Zn2MgSe3 in I-4m2, (001) biaxial strain, ε∥ = -3%, ε⊥ = 0 by RS-DDH => computed band-gap energy 3.09 eV
W2AgLuO8 in C2/m by DFT-r2SCAN => computed band-gap energy 3.33 eV
rocksalt BaS in Fm-3m, using the r2SCAN-rVV10 relaxed structure by DD-r2SCANH with spin-orbit coupling => computed band-gap energy 3.83 eV [experiment: band gap 3.8 eV (rock salt)]
scheelite-type NaO4I in I41/a by DFT (LDA) => computed band-gap energy 1.20 eV
La2TiAu4O2 in P21/m by r2SCAN+rVV10 => computed band-gap energy 0.00 eV
elpasolite GaKCs2F6 by DFT-HSE06 => computed band-gap energy 8.67 eV
Sn5Se7 in C2/m by DFT-HSE06 => computed band-gap energy 0.00 eV
MoW2Se2S4 in P-6m2 by DFT-HSE06 => computed band-gap energy 1.48 eV
MgSrGe3 in Cmcm by r2SCAN+rVV10 => computed band-gap energy 0.00 eV
RbGdHgSe3 in Cmcm by r2SCAN+rVV10 => computed band-gap energy 1.74 eV
NiAgCu3 in Imm2, -1.5% biaxial strain in the (001) plane by DFT-PBEsol => computed band-gap energy 0.00 eV
KPH2S4 in I222 by DFT-HSE06 => computed band-gap energy 3.52 eV
CuPt2Ni in P4/mmm by DFT-r2SCAN => computed band-gap energy 0.00 eV
Ge2Te3 in P1 by WC (remark: doubtful: the gap is so narrow that the bands may be crossed or inverted) => computed band-gap energy 0.02 eV
C14H18N4O12Zn in P-1 by r2SCAN+rVV10 => computed band-gap energy 2.48 eV
TlRb3Br4 in I4/mmm by DFT-HSE06 => computed band-gap energy 4.23 eV